* monoclinic YScN2 (No. 5), C at the N position (site 1 of 3), substituted fraction x = 1/24: PET-MAD-S 1.6 (machine-learned potential) substitution energy 3.75 eV
* C2/c ZnSiO3(110) on I4/mmm Sr2TiO4(110): r2SCAN+rVV10 work per unit area to separate the interface into two free surfaces 1.57 J/m2, d_min (film–substrate) 1.93 Å, interfacial dipole 1.97 eV
* rhombohedral In5AsSb4 (No. 160), (0001) plane strained biaxially by +1.5%: optB88-vdW D(E) averaged from about 0.2 eV below to about 0.2 eV above EF 0.071 states/eV per atom, E_strain 3.894 meV/atom, average in-plane stress (tensile positive) 1.118 GPa
* triclinic C16H12N2O8 (No. 2), S at the O position, Wyckoff site 2i, x = 0.25, y = 0.5, z = 0.7: HSE06 ε(+/0) − Ev 0.07 eV, Ec − ε(+/0) 3.18 eV
* orthorhombic LaRh3Si2 (No. 74), Rh/Si site exchange, charge: 0: r2SCAN energy cost of swapping two nearby atoms 3.70 eV
* tetragonal Co4AuAl5 (No. 123): r2SCAN DOS at the Fermi level 0.24 per eV per atom
* trigonal MgCd3SeTe3 (No. 156): LDA atomic volume 31.3 Å³/atom
* tetragonal CdTe (cadmium(II) telluride) (No. 136), (001)-oriented surface, 11.5 Å thin film: PBEsol surface EA 3.90 eV [measured: CdTe (zinc blende, F-43m): surface electron affinity = 4.28 eV (300 K)]
* hexagonal LaZnSn (No. 187): r2SCAN reflectance at a wavelength of 450 nm 46 %, reflectance at a wavelength of 550 nm 45 %, reflectance at a wavelength of 633 nm 47 %, reflectance at a wavelength of 650 nm 49 %
* tetragonal In2SiTe (No. 122), hole-type charge carriers: r2SCAN+SOC (remark: The undoped crystal's own electrons and holes change the coefficient by 10 μV/K or more up to 10¹⁸ per cm³ at 900 K, and the second set's often at heavier doping and lower temperature too. Those values hang on the gap, and on giving electrons and holes the same relaxation time. r2SCAN usually makes a gap too narrow. HSE06 gives these bands a gap of 0.98 eV) maximum PF/τ at 300 K with a Seebeck coefficient of at least 100 μV/K in magnitude 6.5 ×10¹⁰ W/(m K² s), maximum PF/τ at 600 K with a Seebeck coefficient of at least 100 μV/K in magnitude 24 ×10¹⁰ W/(m K² s)
* RbCr2F12 (P1): r2SCAN+U+rVV10 ΔHf -2.33 eV/atom
* orthorhombic Y3Co2Ge3 (No. 63): r2SCAN DOS at the Fermi level 0.32 per eV per atom
* orthorhombic Ag3IBr2 (No. 44): r2SCAN+rVV10 convex hull distance ΔE_hull 59 meV/atom, atomization energy per atom 2.64 eV/atom, crystallographic density Dx 5.42 g/cm³, formation energy with SOC -0.312 eV/atom
* β-strontium carbodiimide: r2SCAN bulk modulus divided by modulus of rigidity 4.79, longitudinal wave speed cL 5.08 km/s, transverse elastic wave velocity vt 2.05 km/s, mean sound velocity vm 2.32 km/s, ΘD 268 K, lower limit of lattice thermal conductivity 0.77 W/m-K
* Ta6CrRu5 (Cmmm): r2SCAN net spin moment 0.08 μ_B/atom
* rhombohedral IrNb3(PO4)6 (No. 146): r2SCAN (remark: signs depend on the cell's orientation) piezoelectric strain coefficient d11 0.1 pC/N, piezoelectric strain coefficient d14 1.1 pC/N, piezoelectric strain coefficient d15 1.9 pC/N, piezoelectric strain coefficient d22 0.9 pC/N, piezoelectric strain coefficient d31 1.6 pC/N, piezoelectric strain coefficient d33 -1.8 pC/N
* orthorhombic V5Al (No. 65), external pressure of 5 GPa: r2SCAN D(E) averaged from about 0.2 eV below to about 0.2 eV above EF 0.882 states/eV per atom
* monoclinic LiSbO2 (No. 15): derived from HSE06, and from the Bethe-Salpeter equation (on r2SCAN's bands, from G0W0's gap), with any spin-orbit correction spin-orbit-corrected transition energy of the lowest dipole-allowed exciton 4.18 eV
* orthorhombic ZrAgInGa (No. 47): r2SCAN EFG tensor eigenvalue Vzz for In 13.6 ×10²¹ V/m², asymmetry parameter of the electric field gradient at In 0.48, magnitude of CQ(In) 255 MHz, max. NQR freq. (In) 41.7 MHz, EFG tensor eigenvalue Vzz for Ga 10.6 ×10²¹ V/m², asymmetry parameter of the electric field gradient at Ga 0.28
* tetragonal BaGe2P2 (No. 105): r2SCAN crystallographic density Dx 4.57 g/cm³, ΔE vs. competing phases -21 meV/atom, atomization energy per atom 3.94 eV/atom [measured: density = 4.6 g/cm³ (single crystal, measured density)]
* trigonal TaMoSi3C5 (No. 156): PBEsol+DMFT largest persistent d-electron local moment in the paramagnet 0.224 Bohr magnetons, max. instantaneous d moment 1.756 Bohr magnetons, m*/m_band 1.117
* trigonal ULa2O6 (No. 164): r2SCAN static dielectric constant 24.6
* orthorhombic Ba2Pd2Cu (No. 71): r2SCAN plasma frequency ωp 3.31 eV, rms Fermi velocity ⟨v_F²⟩^(1/2) 5.35 ×10⁵ m/s, figure of merit ρ0λ 25.7 ×10⁻¹⁶ Ω m², lowest free-carrier plasma energy 2.25 eV, maximum Drude plasma frequency 3.81 eV, electrical resistivity times electron mean free path (ρ·λ) for transport along the best axis 21.2 ×10⁻¹⁶ Ω m²
* triclinic Sc4Zr3O12 (scandium zirconate) (No. 2): r2SCAN r2SCAN phonon thermal conductivity in the a direction at 300 K from Boltzmann transport theory 4.01 W/m-K, b-axis lattice thermal conductivity at 300 K from the Boltzmann transport equation with r2SCAN 4.00 W/m-K, lattice thermal conductivity κL in the c direction at 300 K from the phonon BTE with the r2SCAN functional 3.75 W/m-K, Λ50 at 300 K (phonon BTE, r2SCAN) 27.4 nm, isotropic average of the lattice thermal conductivity tensor at 300 K without isotopic disorder (phonon Boltzmann equation, r2SCAN meta-GGA) 4.03 W/m-K, four-phonon contribution to the total scattering rate of heat-carrying phonons at 300 K (BTE, r2SCAN) 15.1 %
* orthorhombic La2Mg4RhAg (No. 38): r2SCAN plasma frequency ωp 3.0 eV, rms electron speed at EF 0.40 ×10⁶ m/s, logarithmic average phonon frequency ω_log 10 meV, coupling-weighted RMS phonon energy 15 meV, product λ⟨ω²⟩ of electron-phonon coupling strength and mean-square phonon energy 76 meV², energy below which phonons contribute 50% of the EPC constant λ 9.2 meV
* tetragonal Sc2MgRh4Ga (No. 123): r2SCAN G 74.7 GPa, Young's modulus 194 GPa, Poisson's ratio 0.30, crystallographic density Dx 8.14 g/cm³, inverse volume compressibility 159 GPa, universal anisotropic index 0.00
* MgV8O20 (Pm): r2SCAN+U+rVV10 transport spin polarisation 100 %
* orthorhombic RbGeI3 (rubidium germanium triiodide) (No. 19): r2SCAN+rVV10 electron mass parallel to the a-axis 0.22 m_e, electron effective mass me* along the b direction 1.1 m_e, electron effective mass along [001] 40 m_e
* triclinic RbHg2TiBr8 (No. 2): r2SCAN+U+rVV10 net spin moment 0.00 μ_B/atom
* rhombohedral CaC2S2O6F6 (calcium trifluoromethanesulfonate) (No. 148): r2SCAN+rVV10 ⟨V_Bader⟩(Ca) 11.9 Å^3, ⟨V_Bader⟩(C) 3.2 Å^3, ⟨V_Bader⟩(S) 4.9 Å^3, ⟨V_Bader⟩(O) 18.1 Å^3, ⟨V_Bader⟩(F) 15.9 Å^3
* monoclinic LaCoGeSi (No. 11): r2SCAN magnitude of CQ(Co) 40.4 MHz, max. NQR freq. (Co) 7.93 MHz, EFG tensor eigenvalue Vzz for Ge -10.4 ×10²¹ V/m², asymmetry parameter of the electric field gradient at Ge 0.54, magnitude of CQ(Ge) 49.1 MHz, max. NQR freq. (Ge) 7.99 MHz
* ThIn (Pbcm): r2SCAN interband contribution to ε2 at 0.5 eV 70, interband contribution to ε2 at 0.75 eV 50, interband contribution to ε2 at 1 eV 44, interband contribution to ε2 at 1.25 eV 36, interband contribution to ε2 at 1.5 eV 35, interband contribution to ε2 at 2 eV 27